Computed values

SrIr$_{4}$Ga$_{2}$Ge$_{4}$ in I-42m, #121 | r2SCAN meta-GGA | ΔH$_{f}$: -0.56 eV atom⁻¹
Zr$_{2}$FePtSb$_{2}$ in I-42d, #122 | r2SCAN meta-GGA | mean energy of the longitudinal polar phonons: 32 meV
altaite (lead monotelluride) | DFT (PBEsol) | ΔH$_{f}$: -0.37 eV atom⁻¹ [experimental value: formation enthalpy -73.2 kJ/mol (B1, 298 K)]
Ba2AuIn4Ge3 in P-4m2 | r2SCAN+SOC | near-Fermi-level density of states (DOS, window half-width ≈ 0.4 eV): 0.351 states/eV per atom
Rb$_{2}$CaMgSb$_{2}$ in P-4m2, #115 | DFT (PBEsol) | calculated maximum bandgap in the neighbourhood of the Fermi energy: 1.219 eV | calculated ε(lowest unoccupied) − ε(highest occupied): 1.219 eV
HfZrO4, Zn migration by the interstitial mechanism, ordered ferroelectric, charge 0 | RPA+ on HSE06's orbitals (remark: this method missed its lab check) | migration energy along the [1 0 0] direction: 1.67 eV
FeNi3 in P4/mmm, on the lattice of FePt3 | rVV10 | net magnetization: 0.17 μB/atom [experimental value: unstrained FeNi3 (Cu3Au type, Pm-3m): saturation moment per atom 1.2 μB (0 K, ordered state)]
I-42d CuBS2(103) on P42/mnm SnO2(101) | r2SCAN+rVV10 | work of separation (WoS): 0.79 J/m^2 | d$_{min}$ (film–substrate): 1.91 Å | interfacial dipole shift: -0.78 eV
Re$_{2}$PCl$_{13}$ in P2$_{1}$/m, #11 | r2SCAN+rVV10 | electron effective mass along the b axis: 13 m₀ | electron effective mass m* along a direction tilted 12° from the reciprocal axis a*: 16 m₀ | electron effective mass along a direction 12° from [001]: 32 m₀
P63/mmc AlTi4N3(0001) on Pnma BiCuS2(001) | r2SCAN+rVV10 | d$_{min}$ (film–substrate): 2.32 Å | interfacial dipole shift: -0.02 eV
Rb3VF6 in P-1 | r2SCAN+U shifted to the HSE06 gap | E$_{onset}$ (direct absorption, α = 1/μm): 7.40 eV | calculated blueshift of the absorption onset from the bandgap: 3.69 eV | E$_{onset}$ (direct absorption, α = 10/μm): 7.64 eV | direct optical absorption coefficient α at λ = 589 nm: 0.00 per μm | maximum theoretical PV efficiency for a 0.5-micrometer-thick absorber (direct absorption only): 0.1 %
Y$_{4}$SnTe$_{3}$ in Cmmm, #65 | r2SCAN+rVV10 | small-sphere absorption in water over the 400–700 nm range: 17 μm²/μm³ | small-sphere absorption in water over the 700–1350 nm range: 15 μm²/μm³
Y$_{4}$SbAs$_{2}$Te in P2/m, #10 | r2SCAN+rVV10 | mean atoms-in-molecules (AIM) basin volume for Y: 16.2 Å^3 | mean atoms-in-molecules (AIM) basin volume for Sb: 40.6 Å^3 | mean atoms-in-molecules (AIM) basin volume for As: 34.5 Å^3 | mean atoms-in-molecules (AIM) basin volume for Te: 39.5 Å^3
carbon dioxide (CO$_{2}$) in Pbcn, #60, under an applied pressure of 1.5 GPa | HSE06+D3 | longest C bond length in the first coordination shell: 1.161 Å
ScNi$_{4}$Au in F-43m, #216 | r2SCAN meta-GGA | rate of change of the top mode's frequency with pressure: 4.5 cm-1/GPa | γ$_{i}$ of the highest-frequency mode: 2.24 | minimum mode Grüneisen parameter γ$_{min}$ (ω ≥ 50 cm-1): 1.2 | bulk modulus: 176 GPa
Sc$_{2}$Al in P6$_{3}$/mmc, #194 | r2SCAN meta-GGA | ρλ product along the least favorable axis: 20.1 ×10⁻¹⁶ Ω m² | spin polarization of the current: 22 %
K2NiF4-type Rb$_{2}$MgF$_{4}$, +3% [100] uniaxial strain, lateral dimensions fixed | MACE-MPA-0 (machine-learned potential) | energy relative to the unstrained structure: 3.014 meV per atom | σ (uniaxial, tension positive): 1.794 GPa
Sr$_{3}$Sn$_{2}$As$_{4}$ in P2$_{1}$/c, #14 | r2SCAN+rVV10 and r2SCAN | mean energy of the longitudinal polar phonons: 22 meV
CaMnF$_{4}$ in P4/nbm, #125 | HSE06 hybrid DFT | calculated smallest valence-to-conduction band separation at the same k-point: 6.20 eV
TaRuN2 in Pmma | HSE12+SOC | calculated energy gap: 0.00 eV
Y$_{6}$PbGe$_{3}$Si$_{4}$ in P1, #1, under biaxial strain of -4.5% in the (001) plane, other dimensions fixed | MACE-MPA-0 (machine-learned potential) | energy relative to the unstrained structure: 59.45 meV per atom | average in-plane stress (σ$_{xx}$ + σ$_{yy}$)/2 (tensile > 0): -10.47 GPa
ordered Sn$_{0.75}$Ge$_{0.25}$Te in R3m, #160 | HSE06 with spin-orbit coupling | Rashba-like share of the spin pattern at the bottom of the conduction band (HSE06 hybrid functional): 100 % | fraction of the CBM spin texture along a single axis (HSE06): 50 % | overall single-axis fraction of the CBM spin texture (HSE06): 50 % | ΔE$_{valley}$ (VBM, HSE06): 0.000 meV | difference between the minimum direct gap and the fundamental gap (HSE06+SOC): 0.00 eV
double perovskite lanthanum magnesium titanate | r2SCAN meta-GGA | electron occupation of the 5d subshell per lanthanum atom: 1.1 | occupied La 5d band center relative to the valence band maximum: -2.38 eV | electron occupation of the 4f subshell per lanthanum atom: 0.2 | occupied La 4f band center relative to the valence band maximum: -1.41 eV | electron occupation of the 3d subshell per titanium atom: 1.9 | occupied Ti 3d band center relative to the valence band maximum: -2.81 eV
BaCo(SeO3)2 in Pnma | r2SCAN+U | calculated volume deformation potential of the minimum direct band gap: 1.98 eV | logarithmic volume derivative of the magnetic moment: -0.01 | bulk modulus (K): 50.2 GPa